Ni3GaSn5 (space group C2/m)
functional: r²SCAN
distance to the convex hull: 116 meV per atom
cohesive energy of the solid: 3.75 eV/atom
density of states at the Fermi level: 0.28 per eV per atom
unenhanced Sommerfeld coefficient γ: 6.03 mJ/(mol K²)
mass per unit volume: 7.38 g/cm³
energy of formation including the spin-orbit interaction: -0.070 eV/atom

PtCo$_5$Al$_6$ (space group Cmmm), on the lattice of PtRu5Al6
functional: PBEsol+DMFT
electronic specific heat coefficient: 55.56 mJ/(mol K²)